crystal & space group & theory & result \\
\hline
AlB2-type TiB2 & P6/mmm & LAK & cell volume (Z = 1) 25.89 Å³ \\
Hg$_2$ZnS$_3$ & Cmc2$_1$ & r2SCAN & volume of the unit cell 566.9 Å³; number of formula units Z 4 \\